Calculations on PdCuSr₂Cl₈ in Fmmm with PET-OMat-S+D3(BJ) (machine-learned potential) (remark: not the ground state) yield a mean atomic volume of 24.8 A^3/atom.

With r2SCAN meta-GGA, we obtain for Au₄Sc₃Ca in R3̄m an Im ε_inter at ħω = 3 eV of 7.6 and an Im ε_inter at ħω = 5 eV of 5.5.

With r2SCAN meta-GGA, we obtain for Al₂AuBa in Cmcm a superconducting gap Δ of 0.039 meV, a London length λ_L of 57 nm, a coherence length of 2400 nm, a Sommerfeld constant γ including the electron-phonon factor (1 + λ) of 5.5 mJ/(K² mol of formula units), an electronic density of states N(E_F) for both spin directions of 0.42 per eV per atom and a ħω_p of 4.1 eV.

With r2SCAN meta-GGA, we obtain for NiCuMoTi₃ in I4/mmm ((110) biaxial strain, ε = +2%) a lowest zone-center optical phonon frequency (negative if imaginary) of -58.55 cm⁻¹.